First-principles data

Q: What does revPBE give for ordered CdSe₀.₅Te₀.₅ (P3m1, No. 156)?
A: The cell volume is 134.8 Å³ and the number of atoms in the cell is 4.

Task: estimate the PBEsol result for CaRbH₃ (Pm-3m, No. 221).
Answer: cell volume (Z = 1) 89.35 Å³

Q: What does r²SCAN+U give for MnLiF₅ (I-4, No. 82)?
A: The cell volume is 162.4 Å³ and the number of atoms in the cell is 14.

Q: What does r²SCAN+rVV10 give for Rb2KCeCl8 (P-1)?
A: The cell volume (12 atoms) is 366.5 Å³.

Q: What does PBEsol give for marcasite-type OsP₂?
A: The cell volume (Z = 2) is 87.58 Å³.

Q: What does r2SCAN give for LiZn2AlO4 (I-42m)?
A: The cell volume is 174.9 Å³ and the number of formula units Z is 2.

Q: What does r2SCAN give for TaSi (Immm, No. 71)?
A: The cell volume is 130.7 Å³ and the number of atoms in the cell is 8.

Q: What does SevenNet-l3i5 (machine-learned potential) give for TiSiO4 (Cmmm)?
A: The cell volume (Z = 2) is 112.0 Å³.